HSE06 run on distorted antiperovskite Ca3AsN, vacancy on the As sublattice (remark: further charges may be stable) finished: charge-state transition level (+1/+2) referenced to the VBM = 0.49 eV, charge-state transition level (+1/+2) under the CBM = 1.21 eV, charge-state transition level (0/+1) referenced to the VBM = 1.70 eV, charge-state transition level (0/+1) under the CBM = 0.00 eV
HSE06 run on strontium gallium aluminum sulfide (SrGaAlS4) in P4/nbm, No. 125, vacancy on the S sublattice (remark: further charges may be stable) finished: charge-state transition level (0/+2) referenced to the VBM = 1.62 eV, charge-state transition level (0/+2) under the CBM = 2.12 eV